| formula | space group | functional | result |
|---|---|---|---|
| Ba2SrCaSb2 | P-4m2 | PET-MAD-S 1.6 (machine-learned potential) | cell volume 231.5 Å³; number of formula units Z 1 |
| CaMoO4 | No. 13 | PET-OMat-S (machine-learned potential) | cell volume 160.4 Å³; number of atoms in the cell 12 |
| RbKWO4 | No. 12 | DFT-PBEsol | unit cell volume (28 atoms) 537.0 Å³; volume per atom 19.18 Å³ |
| gamma-PbGe4O9 | - | HSE12s | cell volume (28 atoms) 353.4 Å³ |
| CsCl-type AuCd | - | DFT (r2SCAN) | cell volume (Z = 1) 37.66 Å³; volume per atom 18.83 Å³ |
| CaAgAs | No. 194 | PET-OMat-S (machine-learned potential) | cell volume V (Z = 2) 137.2 Å³ |
| Ge3Sn | No. 164 | GFN1-xTB (tight binding) | cell volume 209.7 Å³; number of formula units Z 2 |
| Mg2ScNi3 | No. 123 | hybrid DFT (HSE06) | cell volume (Z = 1) 86.88 Å³; volume per atom 14.48 Å³ |
| CaZn3In4N4 | No. 107 | DFT-PBEsol | unit-cell volume 384.7 Å³; number of atoms in the cell 24 |
| NbMn4Ru | F-43m | DFT (r2SCAN) | cell volume 320.4 Å³; number of atoms in the cell 24 |
| Ti3IrRh2 | No. 123 | hybrid DFT (HSE06) | volume of the unit cell (Z = 1) 87.96 Å³ |
| LiRhAl2 | No. 225 | CHGNet 0.3.0 (machine-learned potential) | cell volume V (Z = 4) 218.8 Å³ |
| Sr2Bi2S7 | No. 74 | SevenNet-0 (machine-learned potential) | unit cell volume (Z = 4) 1170 Å³; volume per atom 26.58 Å³ |
| Pb2Cd2S3Te | No. 160 | HISS | unit cell volume (hexagonal axes, 24 atoms) 755.9 Å³; volume per atom 31.49 Å³ |
| C42H18F8O4 | No. 2 | r²SCAN+rVV10 | unit cell volume (72 atoms) 717.1 Å³; volume per atom 9.960 Å³ |
| Ba6Te5 | No. 12 | r²SCAN+rVV10 | unit-cell volume (Z = 2) 1015 Å³; volume per atom 46.15 Å³ |
| HfZr2SiO8 | No. 47 | DFT-PBEsol | conventional cell volume 138.3 Å³; number of atoms in the cell 12 |
| LaSc18Hf5N24 | No. 139 | DFT (r2SCAN) | cell volume V (Z = 2) 1121 Å³; volume per atom 11.68 Å³ |
| In2NP | No. 8 | PBEsol+D3 | unit cell volume (16 atoms) 321.3 Å³ |
| BaSrZr2O6 | No. 146 | vdW-DF3-opt1 | cell volume V (hexagonal axes) 461.1 Å³; number of atoms in the cell 30; volume per atom 15.37 Å³ |
| PdNiSi2 | No. 31 | PET-OMat-S (machine-learned potential) | unit cell volume (8 atoms) 109.1 Å³ |
| zinc-blende SiGe | - | GFN1-xTB (tight binding) | unit cell volume 185.1 Å³; number of formula units Z 4 |
| Au2Pb | No. 227 | DFT (r2SCAN) | cell volume V (Z = 8) 520.3 Å³; volume per atom 21.68 Å³ |
| MnCo3 | Pm-3m | SevenNet-l3i5 (machine-learned potential) | unit cell volume (Z = 1) 42.17 Å³ |